First-principles data

* Mn3Ga4 (C2/m, no. 12): r²SCAN cell volume (Z = 2) 217.4 Å³
* BeSn2N2 (P6_3/mmc, no. 194): r²SCAN+rVV10 cell volume (Z = 2) 180.2 Å³
* Ba8LaYC10 (P4): PBEsol cell volume (20 atoms) 448.0 Å³
* TlMgPS4 (I222, no. 23): r²SCAN+rVV10 cell volume 357.7 Å³, number of atoms in the cell 14, volume per atom 25.55 Å³
* Ba2Pt5Ga4 (Fmmm): r²SCAN cell volume (44 atoms) 907.7 Å³
* TaNbP2 (Imm2, no. 44): r²SCAN cell volume 126.8 Å³, number of atoms in the cell 8
* YNi2Cu10 (Fmmm, no. 69): r²SCAN cell volume 658.8 Å³, number of formula units Z 4
* MgZn3S2Se2 (R3m): CAM-B3LYP+SOC cell volume (hexagonal axes) 533.9 Å³, number of formula units Z 3
* rubidium hexabromotitanate(IV) (Rb2TiBr6) (Fm-3m, no. 225): HSE06 cell volume 1219 Å³, number of formula units Z 4, volume per atom 33.85 Å³
* La4Bi3Te (Fmmm, no. 69): r²SCAN cell volume 1160 Å³, number of atoms in the cell 32
* Hf4TiSi5 (Immm, no. 71): PET-OMat-S (machine-learned potential) cell volume 374.2 Å³, number of formula units Z 2
* Ti2N2O (I4/mmm, no. 139): PBEsol cell volume (Z = 2) 139.3 Å³
* KCd4P3 (P4/mmm, no. 123): PBE cell volume (Z = 1) 204.6 Å³
* LiTiIrSn (F-43m, no. 216): PET-OMat-S (machine-learned potential) cell volume 251.9 Å³, number of atoms in the cell 16
* Mg2YAg (F-43m, no. 216): MS2 cell volume (Z = 4) 352.7 Å³, volume per atom 22.05 Å³
* ZrBe4C3 (R-3m, no. 166): r²SCAN cell volume (hexagonal axes) 202.6 Å³, number of formula units Z 3
* CuAu-ordered InGaP2: GFN1-xTB (tight binding) cell volume 96.26 Å³, number of atoms in the cell 4
* inverse spinel lithium tetrafluoronickelate(II) (P4_122, no. 91): r²SCAN cell volume (28 atoms) 281.4 Å³, volume per atom 10.05 Å³
* YMgGe (Cmcm, no. 63): LDA cell volume 255.9 Å³, number of formula units Z 4
* Fe3Ni5 (Pmm2, no. 25): PBE cell volume 90.16 Å³, number of atoms in the cell 8, volume per atom 11.27 Å³
* Sn2Pb5Si (P3m1, no. 156): PBE cell volume 309.1 Å³, number of formula units Z 1, volume per atom 38.64 Å³
* HfZr3C (Pm-3m): r²SCAN cell volume 98.28 Å³, number of atoms in the cell 5
* Sr2SiN2 (Cmce, no. 64): r²SCAN cell volume 728.4 Å³, number of formula units Z 8
* Sn2O3 (C2/m): MACE-MPA-0+D3(BJ) (machine-learned potential) cell volume (Z = 4) 300.4 Å³, volume per atom 15.02 Å³
* cubic Laves phase ZrV2: PBE cell volume 397.4 Å³, number of formula units Z 8
* CuAgB2Se4 (I-4, no. 82): PET-MAD-S 1.6 (machine-learned potential) cell volume 288.8 Å³, number of atoms in the cell 16
* Fr2YbAgCl6 (Fm-3m): r²SCAN+rVV10 cell volume (Z = 4) 1186 Å³
* LiRhTe2 (P-3m1): r²SCAN+rVV10 cell volume 85.68 Å³, number of atoms in the cell 4, volume per atom 21.42 Å³
* RbH2PO4 (I-42d): MACE-MPA-0 (machine-learned potential) cell volume 434.2 Å³, number of formula units Z 4
* (S2Cl3)2(SO4) (C2): r²SCAN+D4 cell volume 663.9 Å³, number of atoms in the cell 30
* Al6Zr20N15 (Amm2, no. 38): PBEsol cell volume 1134 Å³, number of formula units Z 2, volume per atom 13.83 Å³
* Hf3Ni2Zn3 (P-62m, no. 189): r²SCAN cell volume 129.8 Å³, number of formula units Z 1